At the r2SCAN+rVV10 level, Cu2MgSiTe4 (I-42m) shows a cell volume (Z = 2) of 438.2 Å³.
At the GGA-PBEsol level, BaMgSbH (P4/nmm) shows a cell volume (Z = 2) of 195.0 Å³ and a volume per atom of 24.37 Å³.
At the MACE-MPA-0+D3(BJ) (machine-learned potential) level, Ga2PSb (P-4m2) shows a cell volume of 96.29 Å³ and a number of formula units Z of 1.
According to r²SCAN, the barium copper niobium oxide Ba2CuNb3O10 (P4/mmm) has a cell volume of 254.6 Å³ and a number of atoms in the cell of 16.
According to PET-OMAD-S (machine-learned potential), Si5C3 (P-43m) has a cell volume (8 atoms) of 100.1 Å³ and a volume per atom of 12.51 Å³.
According to r²SCAN, LiMnIrO6 (C2) has a cell volume (18 atoms) of 191.2 Å³ and a volume per atom of 10.62 Å³.
At the PET-OMat-S (machine-learned potential) level, intermetallic HfTiCu3 (P4mm) shows a cell volume (10 atoms) of 148.4 Å³.
According to rMS-RPBEl, NbVFe (Imma) has a cell volume (12 atoms) of 165.2 Å³.
According to r²SCAN, intermetallic Pu2Pt2Pb (P4/mbm) has a cell volume (10 atoms) of 233.8 Å³.
According to MACE-MPA-0 (machine-learned potential), Y3Co3In (Cmcm) has a cell volume of 565.4 Å³ and a number of atoms in the cell of 28.
At the r²SCAN level, VGeO2 (R-3m) shows a cell volume (hexagonal axes, 12 atoms) of 144.6 Å³.
At the r²SCAN level, Zr9Mo4S (P63/mmc) shows a cell volume of 570.9 Å³ and a number of formula units Z of 2.
According to rVV10, ScPbPI2 (P-6m2) has a cell volume (Z = 1) of 194.0 Å³ and a volume per atom of 38.80 Å³.
At the HSEsol level, the copper scandium aluminum oxide Cu7ScAl6O14 (R-3) shows a cell volume (hexagonal axes) of 848.4 Å³, a number of formula units Z of 3 and a volume per atom of 10.10 Å³.
At the GGA-PBE level, vacancy-ordered double perovskite Cs2RuCl6 (Fm-3m) shows a cell volume of 1173 Å³ and a number of atoms in the cell of 36.
According to r2SCAN+SOC, intermetallic PtAu (P63/mmc) has a cell volume (Z = 2) of 65.08 Å³ and a volume per atom of 16.27 Å³.
According to GGA-PBEsol, BaSrTi2O6 (BST50) (P4mm) has a cell volume (10 atoms) of 122.6 Å³.
At the r²SCAN level, the calcium zinc sulfide CaZn4S5 (P3m1) shows a cell volume of 430.0 Å³ and a number of formula units Z of 2.
At the r²SCAN level, V3In (P63/mmc) shows a cell volume of 123.6 Å³ and a number of atoms in the cell of 8.
At the r2SCAN+D3(BJ) level, the strontium calcium palladium oxide SrCaPd2O6 (Amm2) shows a cell volume of 232.2 Å³ and a number of formula units Z of 2.
According to r²SCAN, NaMgNbO4 (C2) has a cell volume of 364.0 Å³ and a number of atoms in the cell of 28.
According to PET-OMat-S (machine-learned potential), MgPb2Ge2S5 (R3m) has a cell volume (hexagonal axes) of 669.8 Å³ and a number of atoms in the cell of 30.
At the PET-OMat-S (machine-learned potential) level, AlGaSbAs (Cm) shows a cell volume (16 atoms) of 430.0 Å³.
At the r2SCAN+U level, CuRuO2 (P21/m) shows a cell volume (Z = 2) of 90.96 Å³.
According to GGA-PBE, Zn2SeS (P63mc) has a cell volume of 176.3 Å³, a number of formula units Z of 2 and a volume per atom of 22.03 Å³.
According to r²SCAN, CrIr2 (Cm) has a cell volume of 159.7 Å³, a number of formula units Z of 4 and a volume per atom of 13.31 Å³.
According to GGA-PBEsol, intermetallic Sc2Zn (Cmcm) has a cell volume (Z = 4) of 236.8 Å³.
At the HSE level, B2 nickel monoaluminide (Pm-3m) shows a cell volume of 23.56 Å³, a number of atoms in the cell of 2 and a volume per atom of 11.78 Å³.
According to rSCAN, rock-salt BaO (Fm-3m) has a cell volume (8 atoms) of 172.1 Å³.
At the GGA-PBEsol level, the titanium molybdenum nitride TiMoN2 (I41/amd) shows a cell volume of 153.1 Å³ and a number of formula units Z of 4.
At the PET-OMAD-S (machine-learned potential) level, Zr2PtPdAl2 (P-6m2) shows a cell volume of 100.9 Å³ and a number of atoms in the cell of 6.
At the GGA-PBEsol level, the silver thallium niobium oxide Ag2TlNbO4 (I-42m) shows a cell volume of 259.1 Å³ and a number of formula units Z of 2.